## V3HfCN3 in P4mm, on the lattice of Ti3HfCN3
GGA-PBE results
net magnetic moment μ: 0.11 μB/atom